DFT results

MACE-MPA-0 (machine-learned potential) predicts that SnGeSi4O12 [C2, No. 5] has a cell volume of 513.3 Å³ and a number of formula units Z of 2.
PBEsol gives CsRb2TlCl6 [R3, No. 146] a cell volume (hexagonal axes, Z = 3) of 1094 Å³.
r²SCAN gives VNi4Si [Pmn2_1, No. 31] a cell volume (12 atoms) of 130.6 Å³ and a volume per atom of 10.88 Å³.
r²SCAN+D4 gives Bi2Sb2Se3 [R-3m, No. 166] a cell volume (hexagonal axes, 21 atoms) of 632.3 Å³.
EAM (force field) predicts that Au [Cmcm, No. 63] has a cell volume (8 atoms) of 136.1 Å³.
PBEsol gives SrCaHf2O6 [P4/mmm, No. 123] a cell volume of 136.3 Å³, a number of atoms in the cell of 10 and a volume per atom of 13.63 Å³.
PET-OMat-S (machine-learned potential) predicts that Al2B4AsP3Sb2 [Cm, No. 8] has a cell volume of 417.6 Å³, a number of formula units Z of 2 and a volume per atom of 17.40 Å³.
PET-OMat-S (machine-learned potential) predicts that KLiTlSb [R3m, No. 160] has a cell volume (hexagonal axes, 12 atoms) of 402.9 Å³.
r²SCAN0+SOC predicts that LaSe2 [Immm, No. 71] has a cell volume (Z = 4) of 356.1 Å³ and a volume per atom of 29.67 Å³.
PBEsol gives LaPb2NbO6 [Pmm2, No. 25] a cell volume of 171.5 Å³ and a number of atoms in the cell of 10.
r²SCAN+rVV10 predicts that Th2BI2 [R-3m] has a cell volume (hexagonal axes) of 466.8 Å³, a number of formula units Z of 3 and a volume per atom of 31.12 Å³.
PET-MAD-S 1.6 (machine-learned potential) predicts that Ti3TaZn2C2 [P3m1, No. 156] has a cell volume (8 atoms) of 108.6 Å³ and a volume per atom of 13.57 Å³.
r²SCAN predicts that ScCo6Ge6 [P6/mmm, No. 191] has a cell volume (13 atoms) of 166.9 Å³ and a volume per atom of 12.84 Å³.
r²SCAN+rVV10 predicts that chalcopyrite ZnGeAs2 [I-42d] has a cell volume (Z = 4) of 356.2 Å³.
PBEsol gives WHfVO6 [P2, No. 3] a cell volume of 193.7 Å³ and a number of atoms in the cell of 9.
r²SCAN gives Hf2CoN2 [I4/mmm] a cell volume of 115.7 Å³ and a number of atoms in the cell of 10.